Computed values

Compound, Space group, System, Theory, Remark, Thermal expansion coefficient across the c axis at 300 K [10⁻⁶/K]
PtS, P4₂/mmc, at 2.5 GPa, PBEsol, doubtful, 1.468